First-principles data

r²SCAN+rVV10 predicts that CsHf12In3Bi3 (P-3m1) has a conventional cell volume of 942.8 Å³ and a number of atoms in the cell of 38.
LDA gives zinc-blende CdSe (F-43m) a unit cell volume (Z = 4) of 218.6 Å³.
PBEsol predicts that PtAgCuAl3 (Pmm2) has a cell volume V of 101.5 Å³ and a number of atoms in the cell of 6.
r2SCAN predicts that Fe2P-type Pt2Ge has a cell volume V of 140.0 Å³ and a number of formula units Z of 3.
HISS gives Hf2ZrRuN4 (P4mm) a conventional cell volume of 89.64 Å³ and a number of atoms in the cell of 8.
r²SCAN+D4 gives Bi2CdSe2S2 (R-3m) a volume of the unit cell (hexagonal axes, Z = 3) of 543.3 Å³.
HSE06 predicts that Li2TlCl3 (Immm) has a unit-cell volume of 274.4 Å³ and a number of formula units Z of 2.
PET-MAD-S 1.6 (machine-learned potential) gives TaVO5 (Pm) a volume of the unit cell (7 atoms) of 87.62 Å³ and a volume per atom of 12.52 Å³.
PBE gives PbSc2B2Se7 (R32) a unit cell volume (hexagonal axes, Z = 3) of 1246 Å³.
HSE06 predicts that MgSbSe2Br (C2/m) has a unit cell volume of 537.6 Å³ and a number of formula units Z of 4.
vdW-DF-cx gives β-GaSe (P63/mmc) a volume of the unit cell (Z = 4) of 196.6 Å³.
optB86b-vdW predicts that PbGeP2 (R3m) has a unit cell volume (hexagonal axes) of 335.0 Å³, a number of atoms in the cell of 12 and a volume per atom of 27.92 Å³.
PBE gives Li4GeS3O (Cmc21) a unit cell volume (Z = 4) of 594.4 Å³ and a volume per atom of 16.51 Å³.
PBEsol gives RbK3Na2Sb2 (P3m1) a cell volume V (8 atoms) of 301.0 Å³.
PBE gives CuCr2O4 (Fd-3m) a cell volume (Z = 8) of 584.6 Å³.
PBEsol predicts that In2AlAs3 (P3m1) has a cell volume of 157.8 Å³ and a number of formula units Z of 1.
PET-MAD-S 1.6+D3(BJ) (machine-learned potential) predicts that C16H6S6 (C2/c) has a unit cell volume of 1415 Å³ and a number of formula units Z of 4.
r2SCAN gives Sc3Ag2Si4 (C2/m) a volume of the unit cell of 317.0 Å³, a number of formula units Z of 2 and a volume per atom of 17.61 Å³.
r2SCAN gives β-LiAsSe2 a unit-cell volume of 364.8 Å³ and a number of atoms in the cell of 16.
r2SCAN predicts that Sc2B (P-3m1) has a unit cell volume (Z = 2) of 104.8 Å³.
LDA predicts that zinc-blende GaP (F-43m) has a volume of the conventional unit cell (8 atoms) of 159.6 Å³.
HSEsol predicts that Ba2SbBr (Fm-3m) has a unit-cell volume of 559.0 Å³ and a number of atoms in the cell of 16.
MACE-MPA-0 (machine-learned potential) gives Ga2Al2N2AsP (P2) (remark: doubtful: it relaxed to a cell whose proportions differ from the given one's by over 8%) a unit cell volume of 126.3 Å³, a number of formula units Z of 1 and a volume per atom of 15.78 Å³.
PBEsol gives CaPbHfTiO6 (Pm) a conventional cell volume (10 atoms) of 130.1 Å³ and a volume per atom of 13.01 Å³.